Calculated properties

WSiC2 (P-4m2, tetragonal) by MACE-MPA-0 (machine-learned potential) -> volume 11.6 Å³ per atom
TbCoC2 (Amm2) by r2SCAN -> volume 12.0 Å³ per atom